| formula | symmetry | method | remark | result |
|---|---|---|---|---|
| BaMg4Si3 | P4/mmm | PET-OMAD-S (machine-learned potential) | - | unit-cell volume (Z = 1) 179.3 Å³ |
| BiInS3 | Pnma | hybrid DFT (HSE06) | - | cell volume 493.4 Å³; number of atoms in the cell 20 |
| ZnIr2Ge | Fm-3m | DFT (PBEsol) | - | unit-cell volume (16 atoms) 218.8 Å³ |
| Mg3TiPd2 | Fd-3m | DFT (r2SCAN) | - | cell volume V (96 atoms) 1733 Å³ |
| wurtzite cadmium(II) telluride | P6_3mc, no. 186 | DFT (PBE) | - | volume of the conventional unit cell (4 atoms) 145.8 Å³ |
| monoclinic GST225 | Cm, no. 8 | PET-OMAD-S (machine-learned potential) | - | cell volume V 537.2 Å³; number of formula units Z 2; volume per atom 29.85 Å³ |
| hexagonal TiMoN2 | P-6m2, no. 187 | PET-MAD-S 1.6 (machine-learned potential) | - | unit cell volume 38.44 Å³; number of formula units Z 1; volume per atom 9.610 Å³ |
| tetragonal Mg2GeS4 | I-42m, no. 121 | DFT (PBEsol) | - | cell volume (14 atoms) 331.0 Å³ |
| orthorhombic strontium dioxide | Immm, no. 71 | MACE-MPA-0 (machine-learned potential) | - | cell volume (6 atoms) 94.16 Å³; volume per atom 15.69 Å³ |
| monoclinic Ba4SiTeI2 | P2/m, no. 10 | r2SCAN+rVV10 | - | cell volume (8 atoms) 349.3 Å³; volume per atom 43.66 Å³ |
| tetragonal Ru2ThP2 | I4/mmm, no. 139 | DFT (r2SCAN) | - | volume of the unit cell (10 atoms) 169.8 Å³ |
| tetragonal In4MgAgLa | P4/mmm, no. 123 | PET-OMAD-S (machine-learned potential) | - | cell volume (7 atoms) 172.1 Å³ |
| CdZn2S3 | P3m1 | DFT (PBEsol) | - | cell volume V (Z = 1) 126.1 Å³ |
| orthorhombic WVNbTa | Pmmm, no. 47 | DFT (r2SCAN) | - | unit cell volume 66.20 Å³; number of atoms in the cell 4 |
| tetragonal V5Ta4B8 | I4/m, no. 87 | DFT (r2SCAN) | - | cell volume 353.6 Å³; number of atoms in the cell 34 |
| Sr2Zn4AlGaGe2 | Amm2 | DFT (PBEsol) | doubtful: it relaxed to a cell whose proportions differ from the given one's by over 8% | unit cell volume (20 atoms) 393.7 Å³ |
| tetragonal SnSi2CGe2 | I-4m2, no. 119 | DFT (PBEsol) | - | conventional cell volume (12 atoms) 226.8 Å³ |
| tetragonal ScHf2Mg2 | I4/mmm, no. 139 | DFT (r2SCAN) | - | unit cell volume 222.0 Å³; number of formula units Z 2 |
| cubic AlNi4Ti | F-43m, no. 216 | DFT (PBEsol) | - | volume of the unit cell (24 atoms) 284.2 Å³; volume per atom 11.84 Å³ |
| orthorhombic MoB2O6 | Pmn2_1, no. 31 | DFT (r2SCAN) | - | unit cell volume (18 atoms) 220.9 Å³ |
| cubic AgCu4Lu | F-43m, no. 216 | DFT (LDA) | - | volume of the conventional unit cell (Z = 4) 325.7 Å³ |
| BeCdZn2Se4 | R3m | DFT (r2SCAN) | - | unit cell volume (hexagonal axes, Z = 3) 546.2 Å³ |
| spinel Rh2MgO4 | - | DFT (r2SCAN) | - | unit-cell volume 623.8 Å³; number of atoms in the cell 56; volume per atom 11.14 Å³ |
| tetragonal InAu3Ba | I4mm, no. 107 | DFT (LDA) | - | unit cell volume (10 atoms) 241.4 Å³; volume per atom 24.14 Å³ |